Computed values

iron dinitride (FeN2) in No. 58 / DFT-PBE / net magnetic moment μ: 0.00 μ_B/atom
shandite Co3S2Sn2 / DFT-PBE / net magnetic moment μ: 0.14 μ_B/atom [experimental value: saturation moment per atom = 0.124 μB (shandite, single crystal)]
K3VS4 in I-43m / DFT-PBE / net magnetic moment μ: 0.00 μ_B/atom
CoFeP in No. 62 / DFT-PBE / net magnetic moment μ: 0.68 μ_B/atom